Calculated properties

compound	space group	method	remark	result
GaLa2NiSi2	Imm2	DFT (r2SCAN)	-	net magnetic moment per formula unit 0.00 μB
Br6KMnSr	P-31c	r2SCAN+U+rVV10	-	net magnetic moment 4.00 μB per formula unit
FeNiSi	P63/mmc	rev-vdW-DF2	other calculations of this phase find no net moment	total magnetic moment 1.56 μB/formula unit
CrLi4MnO6	C2	r2SCAN+U	the magnetic order is undecided	total spin moment 0.00 μB per formula unit
Rb2In2B2P4O16(OH)2	P-1	DFT (r2SCAN)	-	magnetic moment per formula unit 0.00 μB
Ba2F9NiPd	P21	PBE+U	-	magnetic moment 0.00 μB per formula unit
Al3C3La	Pnma	DFT (r2SCAN)	-	magnetic moment per formula unit 0.00 μB
Mg4Pd15Zr	P4/mmm	DFT (r2SCAN)	-	net magnetic moment per formula unit 0.00 μB
AuMgO2	Cmmm	DFT (r2SCAN)	-	magnetic moment 0.00 μB per formula unit
Re2TiV	Fm-3m	DFT (r2SCAN)	-	total magnetic moment 0.00 μB/formula unit
Mo3ReS5Se3	P3m1	LAK	another spin order may be lower	magnetic moment 1.00 μB per formula unit
Rb2TiAl2P4	P42/mcm	r2SCAN+rVV10	-	total magnetic moment per formula unit 0.00 μB
Cr2Fe10Y	Immm	DFT-PBE	-	total spin moment 17.26 μB per formula unit
IrNdP	I41md	BLYP+U	other calculations of this phase find no net moment	net magnetic moment 3.08 μB per formula unit
Cl9Cu2HgK3	C2/m	r2SCAN+rVV10	-	net moment per formula unit 0.00 μB
TlGeI2Cl	Pc	r2SCAN+rVV10	-	net magnetic moment 0.00 μB per formula unit
BaCu2LaO6	Fm-3m	DFT (r2SCAN)	-	total magnetic moment 0.00 μB per formula unit
ZrTiS6	Pm	HSE06+D3	-	net magnetic moment per formula unit 0.00 μB
CoNi4Pt	Cmmm	DFT (r2SCAN)	-	magnetic moment 5.48 μB per formula unit
La2Pd4Al3	Cmce	DFT (r2SCAN)	-	magnetic moment 0.00 μB per formula unit
Mo2TiVO8	Cmmm	DFT (r2SCAN)	not the ground state	net moment 2.96 μB/formula unit
Ca3Sb4Y2	P21/c	DFT (r2SCAN)	-	magnetic moment per formula unit 0.00 μB
Y3MgZn4	P4/mmm	DFT (r2SCAN)	-	net magnetic moment 0.00 μB per formula unit
C2CaO8Zn3	P21/m	DFT (r2SCAN)	-	total magnetic moment per formula unit 0.00 μB
cesium hexabromoselenate	Fm-3m	r2SCAN+rVV10	-	net moment 0.00 μB/formula unit
As2Mn	I212121	DFT (r2SCAN)	-	total magnetic moment 0.00 μB/formula unit
BaCo2O8P2	P-3	r2SCAN+U	-	magnetic moment 0.00 μB per formula unit
Br6Ga2Pa	R-3	r2SCAN+rVV10	-	total magnetic moment 1.00 μB/formula unit
HfTaFe4Sn2	P4/mmm	DFT (r2SCAN)	-	magnetic moment 0.00 μB/formula unit
N5Sc4Zr	Immm	r2SCAN+rVV10	-	total spin moment 0.00 μB per formula unit
N5Nb2SrTi	Immm	DFT (r2SCAN)	-	net magnetic moment per formula unit 0.00 μB
InTe4Zr2	P2/m	r2SCAN+rVV10	-	total magnetic moment per formula unit 0.00 μB